First-principles data

crystal & space group & system & method & remark & result \\
\hline
CaMgSi2O6 & C2/c & N on O's site, site 8f at 0.15 0.49 0.43 & r²SCAN with HSE06 band edges & - & transition level above valence band (+1/0) 1.38 eV; transition level below conduction band (+1/0) 5.12 eV; transition level above valence band (0/-1) 2.86 eV; transition level below conduction band (0/-1) 3.65 eV \\
WAs & Cmcm, no. 63 & - & SevenNet-0 (machine-learned potential) & doubtful: it relaxed to a cell whose proportions differ from the given one's by over 8% & formation energy 0.0 eV/atom \\
Bi$_{2}$SeS$_{2}$ & Immm, no. 71 & - & r²SCAN+rVV10 & - & field gradient Vzz (S) 4.56 ×10²¹ V/m²; field gradient's asymmetry (S) 0.32; quadrupole coupling size (S) 7.64 MHz; highest NQR line (S) 3.89 MHz \\
olivine-type Mg$_{2}$SiS$_{4}$ & - & 600 K & r²SCAN & - & median free path (heat carriers) 13 nm; median speed (heat carriers) 3.4 km/s; median lifetime (heat carriers) 3.3 ps \\
ZrSi$_{3}$ & Cmcm, no. 63 & - & r²SCAN & - & density 4.05 g/cm³; energy above competing phases 183 meV/atom; cohesive energy 5.23 eV/atom; states at Fermi level 0.26 per eV per atom \\
Sc$_{12}$In$_{3}$Sn & P4/mmm, no. 123 & - & r²SCAN & - & electrons per atom (filled shells, Sc 3d) 1.8; band centre from the Fermi level (filled shells, Sc 3d) -1.11 eV; electrons per atom (filled shells, In 5s) 1.2; band centre from the Fermi level (filled shells, In 5s) -5.91 eV; electrons per atom (filled shells, In 5p) 2.9; band centre from the Fermi level (filled shells, In 5p) -1.93 eV \\
InAlSb2 & P-4m2 & (100) surface, 15.7 Å film & PBEsol+D3 & - & surface electron affinity 3.9 eV \\
La$_{2}$MgNi$_{4}$Sn$_{3}$ & P$\bar{4}$m2, no. 115 & - & r²SCAN & - & mean Bader basin volume (La) 22.8 Å³; mean Bader basin volume (Mg) 7.1 Å³; mean Bader basin volume (Ni) 19.0 Å³; mean Bader basin volume (Sn) 24.2 Å³ \\
cubic perovskite cesium strontium trifluoride & - & - & r²SCAN & - & electron Frohlich coupling 6.86; mean longitudinal polar phonon 26 meV \\
La$_{4}$CuAl$_{3}$O$_{12}$ & Im$\bar{3}$m, no. 229 & - & r²SCAN & - & energy above hull 37 meV/atom; cohesive energy 6.47 eV/atom; density 6.72 g/cm³ \\
La$_{2}$AcGaN$_{4}$ & Cmcm, no. 63 & - & r²SCAN & - & quadrupole coupling size (Ga) 36.1 MHz; highest NQR line (Ga) 19.3 MHz; field gradient Vzz (Ac) 10.2 ×10²¹ V/m²; field gradient's asymmetry (Ac) 0.53 \\
Ba$_{3}$Zn$_{2}$Sb$_{4}$ & C2/m, no. 12 & - & r²SCAN+rVV10 & - & elastic constant (C11) 67.9 GPa; elastic constant (C12) 23.8 GPa; elastic constant (C13) 17.2 GPa; elastic constant (C22) 59.9 GPa; elastic constant (C23) 33.6 GPa; elastic constant (C33) 66.2 GPa \\